Calculated properties

r2SCAN+rVV10 gives Rb<sub>3</sub>N<sub>2</sub>F<sub>9</sub> [P321] an energy above the hull (EAH) of 109 meV atom⁻¹, a cohesive energy of 2.90 eV atom⁻¹ and a D<sub>calc</sub> of 2.64 g/cc.